Simulation summary

crystalline Hf3Nb on amorphous HfO2 with 4.5 O/nm² between them was studied in r2SCAN with HSE06 band edges (remark: a learned potential made the glass; doubtful), where its hole Schottky barrier equals 4.295 eV.
Within r2SCAN with HSE06 band edges, crystalline Zr3HfN4 on amorphous Al2O3 (remark: a learned potential made the glass; doubtful) is found to have a hole Schottky barrier of 3.307 eV.
largely disordered Ba/ZrO2, interfacial oxygen 7 nm⁻² was studied in r2SCAN with HSE06 band edges (remark: a learned potential made the glass; doubtful), where its hole Schottky barrier equals 4.425 eV.
Within r2SCAN+rVV10 with HSE06 band edges, Pt(111)/single-layer BiOBr (remark: this method failed a lab check: a barrier's change between two contacts, against spectra) is found to have a hole Schottky barrier of 2.95 eV.